First-principles data

PBEsol predicts that NbW in Cmm2, no. 35 has a unit cell volume of 197.5 Å³ and a number of atoms in the cell of 12. PBEsol predicts that PdNiAgSn in I-4m2 has a unit cell volume (8 atoms) of 122.6 Å³ and a volume per atom of 15.33 Å³.